Computed values

Formula  Symmetry  Functional  Calculated smallest direct gap [eV]  Median energy of the optical transitions [eV]
Tl4CdHgSi2Te8  P-42m  GW (G₀W₀@r2SCAN)  1.419  4.142